r2SCAN with HSE06 band edges run on scheelite-type SrZnF₄, O(F), growth conditions giving the lowest defect formation energy finished: defect formation energy with EF halfway between the VBM and CBM = 1.70 eV
r2SCAN run on Cu₄SnSb (space group F-43m) finished: Im ε_inter at ħω = 0.5 eV = 84, Im ε_inter at ħω = 0.75 eV = 41, Im ε_inter at ħω = 1 eV = 24, Im ε_inter at ħω = 1.25 eV = 19, Im ε_inter at ħω = 1.5 eV = 22, Im ε_inter at ħω = 2 eV = 33
r2SCAN run on Ba₅SrMg₆ (space group Immm) finished: modulus of rigidity = 11.2 GPa, Young's modulus E = 27.6 GPa, negative ratio of transverse to axial strain = 0.23, mass density = 3.10 g/cm³, bulk modulus = 17.2 GPa, universal anisotropy factor AU = 1.9
r2SCAN run on infinite-layer SrCuO2 (space group P4/mmm), Gd substituting for Sr, 1 in 8 finished: average DOS within approximately ±0.4 eV of the Fermi level = 0.156 states/eV per atom, electron spin polarization in an energy window around EF = 0.13 %, net magnetic moment of the simulation cell (spin only) = 7 Bohr magnetons, maximum local spin moment = 6.945 Bohr magnetons
r2SCAN run on La3NiAg (space group C2/m) finished: number of electrons outside the atoms per formula unit = 0.04
r2SCAN run on HfPt (space group Pnma) finished: g(EF) = 0.59 per eV per atom
PBEsol run on BaVNiP₂ (space group I-4m2), -0.8% (110) biaxial strain finished: lowest optical-branch frequency at the BZ center (negative for an imaginary mode) = 91.81 1/cm
HSE06 run on cubic HfMo₂O₈ (space group P2₁3) finished: theoretical VBM–CBM gap = 5.00 eV
MACE-MPA-0 (machine-learned potential) run on TiNb5Sb2 (space group P-4m2) finished: lowest optical-branch frequency at the BZ center (negative for an imaginary mode) = 102.2 1/cm
r2SCAN+rVV10 run on CsCl-type YAg(110) on top of tetragonal WO₃(001) finished: closest atomic contact across the interface = 2.15 Å, interfacial dipole energy = -2.64 eV
r2SCAN run on KZrS₂F (space group P2₁/m) finished: per-atom electron population of the occupied F(2p) states = 5.6, centre of gravity of the occupied F 2p states with respect to the top of the valence band = -4.62 eV
DD-RSH-CAM run on HfSiO4 (space group I41/amd), Mo on Si's site finished: (−/4−) defect level above the top of the valence band = 7.66 eV, (−/4−) defect level below the bottom of the conduction band = 1.25 eV
r2SCAN run on LaYSc (space group P3m1) finished: energy above the hull (EAH) = 87 meV/atom, cohesive energy per atom = 3.94 eV atom⁻¹, mass density = 4.80 g/cm³
r2SCAN+rVV10 run on C₂₂H₁₈F₄I₂N₂S₂ (space group P-1) finished: splitting of the top two valence bands = 0.00 eV
r2SCAN run on CsNaTiO₃ (space group Cmcm) finished: effective hole mass along the crystallographic c axis = 0.79 m_0, hole effective mass along b = 22 m_0, mh* along a = 41 m_0
r2SCAN run on ZrCuSi (space group Pnma), (101)-oriented surface, terminated by Zr₂Si over Cu finished: surface energy σ = 2.00 J/m²
r2SCAN+rVV10 shifted to the HSE06 gap run on Rb₃Pm₂TmSe₆ (space group C2/m) finished: long-wavelength refractive index = 2.27, clamped-ion dielectric permittivity ε(∞) = 5.16, refractive index at a wavelength of 589 nm = 2.42, optical anisotropy Δn in the long-wavelength limit = 0.116, Δn at 589 nm = 0.162, Vd = 11
r2SCAN + SOC run on Bi(HSeO3)(SeO3) (space group Cmc21), holes finished: maximum PF/τ at 300 K = 9.0 ×10¹⁰ W/(m K² s), maximum PF/τ at 600 K = 14 ×10¹⁰ W/(m K² s), maximum PF/τ at 900 K = 16 ×10¹⁰ W/(m K² s)
WC run on CsTaBr₆ (space group R-3) finished: mh* (harmonic average over directions) = 1.609 m_0
HSE06 run on KOsOF₄ (space group C2/m) finished: theoretical VBM–CBM gap = 2.52 eV
r2SCAN run on La₂NiPtP₂ (space group P-6m2) finished: DOS at EF with SOC = 0.34 per eV per atom, cohesive energy Ec including the spin-orbit interaction = 5.42 eV atom⁻¹
r2SCAN run on V₂FePd (space group P4/mmm) finished: avg. Bader vol. (V) = 10.3 Å3, avg. Bader vol. (Fe) = 13.5 Å3, avg. Bader vol. (Pd) = 17.4 Å3
r2SCAN with HSE06 band edges run on ZrC contact on F-terminated diamond(111) (remark: this method failed its lab check) finished: electron barrier height = 1.87 eV, hole barrier height = 3.42 eV
PBEsol run on Co₄Pd₆Pt₄Be (space group I4/mmm) finished: decomposition energy (negative if stable) = 37 meV/atom, total DOS at the Fermi energy = 1.10 per eV per atom
r2SCAN run on Sr₅Si₂N₆ (space group C2/m) finished: splitting of the top two valence bands = 0.03 eV
r2SCAN+rVV10 run on P63/mmc Mg(0001) on P42/mnm IrO2(110), fit 3 finished: ideal work of separation = 3.42 J/m², closest atomic contact across the interface = 1.88 Å, work function difference (Mg minus IrO₂) = -2.23 eV
r2SCAN run on Y₃Mg₂Rh₃Zn (space group Amm2) finished: formation energy from the elements = -0.69 eV atom⁻¹
r2SCAN run on CaRhAl₄ (space group Pmma) finished: elastic modulus c44 = 72.5 GPa, elastic modulus c55 = 47.9 GPa, elastic modulus c66 = 80.5 GPa
r2SCAN run on Ta₂Nb₄In₃C₃ (space group C2/c) finished: per-atom electron population of the occupied In(5p) states = 2.2, band center ε_5p − EF of occupied In states = -3.48 eV, per-atom electron population of the occupied C(2p) states = 3.2, band center ε_2p − EF of occupied C states = -4.96 eV
r2SCAN+rVV10 run on amorphous Al-Si-B-O (cation ratio Al:Si:B = 63:27:10) (remark: a learned potential made the glass) finished: ρ = 2.810 g/cm³, elastic modulus = 113.009 GPa, mean number of nearest neighbours around a cation = 4.260, average bond length = 1.733 Å, energy of formation from the elements = -3.034 eV atom⁻¹
HSE06 run on CsBi₅Fe₆O₁₇ (space group C2) finished: theoretical minimum direct energy gap = 3.40 eV
r2SCAN+rVV10 run on Ba₂CaLaSe₄ (space group P2/m) finished: elastic modulus c46 = 16.0 GPa